With BEEF-vdW, we obtain for ScCl3 (R-3) a cell volume (hexagonal axes, 24 atoms) of 676.1 Å³. With DFT (PBEsol), we obtain for PbSi3 (P-4m2) a unit-cell volume of 96.53 Å³, a number of atoms in the cell of 4 and a volume per atom of 24.13 Å³. With r2SCAN meta-GGA, we obtain for anhydrite (CaSO4) (Cmcm) a unit cell volume (Z = 4) of 304.3 Å³. With r2SCAN meta-GGA, we obtain for Ca3YPt4 (I4/mmm) a conventional cell volume of 334.4 Å³, a number of atoms in the cell of 16 and a volume per atom of 20.90 Å³. Calculations on In6NP4As (R3) with r2SCAN+D3(BJ)+SOC yield a conventional cell volume (hexagonal axes) of 854.4 Å³ and a number of formula units Z of 3. Calculations on SnS2 (I4/mcm) with SCAN+rVV10 yield a conventional cell volume (Z = 4) of 269.1 Å³. With r2SCAN meta-GGA, we obtain for HgCrF6 (R-3) a volume of the unit cell (hexagonal axes, Z = 3) of 318.7 Å³ and a volume per atom of 13.28 Å³. With DFT (PBE), we obtain for TiNb2MoCo8 (P-4m2) a conventional cell volume (Z = 1) of 149.4 Å³.